Calculated properties

When LaAuPb2 in P4/nmm is calculated with DFT (PBE), the net magnetic moment is 0.00 μB/formula unit.
When TiSiSe<sub>3</sub> in P-1 is calculated with r²SCAN+rVV10, the total spin moment is 0.00 μB/formula unit.
When vanadium chloride (VCl<sub>3</sub>) in R-3 is calculated with PBE+D3, the total magnetic moment is 2.0 μB per formula unit.
We ran DFT (r2SCAN) on aluminum carbide (Al<sub>2</sub>C) in P6<sub>3</sub>/mmc and found that its total magnetic moment is 0.00 μB per formula unit.